Calculated properties

AgZnInTe3 (space group Cm), electrons by r2SCAN+SOC (remark: The undoped crystal's own electrons and holes change the coefficient by 10 μV/K or more up to 10¹⁸ per cm³ at 900 K, and the second set's often at heavier doping and lower temperature too. Those values hang on the gap, and on giving electrons and holes the same relaxation time. r2SCAN usually makes a gap too narrow. HSE06 gives these bands a gap of 0.87 eV) → thermopower at room temperature for a doping level of 1e+18 cm⁻³ -180 uV/K, thermopower at room temperature for a doping level of 1e+19 cm⁻³ -60 uV/K, thermopower at room temperature for a doping level of 1e+20 cm⁻³ -52 uV/K
rhombohedral MgIn₂Se₄ (magnesium indium selenide) (space group R-3m), electrons by r2SCAN+SOC (remark: The undoped crystal's own electrons and holes change the coefficient by 10 μV/K or more up to 10¹⁸ per cm³ at 900 K, and the second set's often at heavier doping and lower temperature too. Those values hang on the gap, and on giving electrons and holes the same relaxation time. r2SCAN usually makes a gap too narrow. HSE06 gives these bands a gap of 1.17 eV) → thermopower at room temperature for a doping level of 1e+18 cm⁻³ -246 uV/K, thermopower at room temperature for a doping level of 1e+19 cm⁻³ -90 uV/K, thermopower at room temperature for a doping level of 1e+20 cm⁻³ -25 uV/K
orthorhombic ordered Cd₀.₇₅Zn₀.₂₅O (space group Pmn2₁), electrons by r2SCAN+SOC (remark: The undoped crystal's own electrons and holes change the coefficient by 10 μV/K or more up to 10¹⁸ per cm³ at 600 K and up to 10¹⁹ at 900 K, and the second set's often at heavier doping and lower temperature too. Those values hang on the gap, and on giving electrons and holes the same relaxation time. r2SCAN usually makes a gap too narrow. HSE06 gives these bands a gap of 1.29 eV) → thermopower at room temperature for a doping level of 1e+18 cm⁻³ -184 uV/K, thermopower at room temperature for a doping level of 1e+19 cm⁻³ -66 uV/K, thermopower at room temperature for a doping level of 1e+20 cm⁻³ -25 uV/K
La3SbS6 (space group Cmc21), holes by r2SCAN+SOC → thermopower at room temperature for a doping level of 1e+18 cm⁻³ 684 uV/K, thermopower at room temperature for a doping level of 1e+19 cm⁻³ 485 uV/K, thermopower at room temperature for a doping level of 1e+20 cm⁻³ 287 uV/K, thermopower at room temperature for a doping level of 1e+21 cm⁻³ 87 uV/K
MgBe2S3 (space group Cc), electrons by HSE06+SOC → thermopower at room temperature for a doping level of 1e+18 cm⁻³ -377 uV/K, thermopower at room temperature for a doping level of 1e+19 cm⁻³ -189 uV/K, thermopower at room temperature for a doping level of 1e+20 cm⁻³ -61 uV/K
trigonal Pr₂O₂S (praseodymium oxysulfide) (space group P-3m1), holes by HSE → thermopower at room temperature for a doping level of 1e+18 cm⁻³ 615 uV/K, thermopower at room temperature for a doping level of 1e+19 cm⁻³ 417 uV/K, thermopower at room temperature for a doping level of 1e+20 cm⁻³ 224 uV/K, thermopower at room temperature for a doping level of 1e+21 cm⁻³ 68 uV/K
half-Heusler BiLaPd, holes by r2SCAN+SOC (remark: The undoped crystal's own electrons and holes change the coefficient by 10 μV/K or more up to 10¹⁸ per cm³ at 300 K, up to 10¹⁹ at 600 K and up to 10²⁰ at 900 K, and the second set's often at heavier doping and lower temperature too. Those values, of which some even have their sign reversed, hang on the gap, and on giving electrons and holes the same relaxation time. HSE06 gives these bands a gap of 0.24 eV) → thermopower at room temperature for a doping level of 1e+18 cm⁻³ 207 uV/K, thermopower at room temperature for a doping level of 1e+19 cm⁻³ 180 uV/K, thermopower at room temperature for a doping level of 1e+20 cm⁻³ 57 uV/K
orthorhombic La₃O₇Sb (space group Cmcm), electrons by r2SCAN+SOC → thermopower at room temperature for a doping level of 1e+18 cm⁻³ -434 uV/K, thermopower at room temperature for a doping level of 1e+19 cm⁻³ -241 uV/K, thermopower at room temperature for a doping level of 1e+20 cm⁻³ -86 uV/K, thermopower at room temperature for a doping level of 1e+21 cm⁻³ -22 uV/K